Computed values

K2BiRuO6 in Fm-3m by PBEsol -> unit cell volume 583.1 Å³, number of formula units Z 4
Co₃Pt₂Mn in C2/m by PBEsol -> unit cell volume 148.5 Å³, number of formula units Z 2
SnTlCd₂Ti₁₂ in P6̄m2 by PBEsol -> unit cell volume (16 atoms) 277.8 Å³
IrBaGe₃ in I4mm by r²SCAN+rVV10 -> unit cell volume 210.4 Å³, number of formula units Z 2, volume per atom 21.04 Å³
ScTi3 in Cmcm by MACE-MPA-0 (machine-learned potential) -> unit cell volume 294.4 Å³, number of formula units Z 4, volume per atom 18.40 Å³
Al₂Rh₃Ba in P6/mmm by PBEsol -> unit cell volume 107.3 Å³, number of formula units Z 1
GeCTe₄ in Cc by PBE -> unit cell volume 793.3 Å³, number of atoms in the cell 24, volume per atom 33.05 Å³
WFeBa₂O₆ double perovskite in Fm3̄m by r2SCAN -> unit cell volume 530.4 Å³, number of formula units Z 4
Ru6GeAs in R-3m by PBEsol -> unit cell volume (hexagonal axes, Z = 3) 332.0 Å³
Zn₅MgS₆ in Cm by MACE-MPA-0 (machine-learned potential) -> unit cell volume 497.8 Å³, number of formula units Z 2
Mn₃Sm₂Sb₄S₁₂ in C2/m by vdW-DF-cx -> unit cell volume 880.7 Å³, number of atoms in the cell 42
TaRu3 in P63/mmc by HSE06 -> unit cell volume 114.6 Å³, number of formula units Z 2, volume per atom 14.33 Å³